Calculated properties

When V2GaC (R3m) is calculated with r²SCAN, the states at the Fermi level per eV per atom of its element (V 3d) is 1.02, the states at the Fermi level per eV per atom of its element (Ga 4s) is 0.006, the states at the Fermi level per eV per atom of its element (Ga 4p) is 0.10 and the states at the Fermi level per eV per atom of its element (C 2p) is 0.038.

When rhombohedral Fe2YbO4 (No. 166) is calculated with optB88-vdW, the formation energy is -2.08 eV per atom.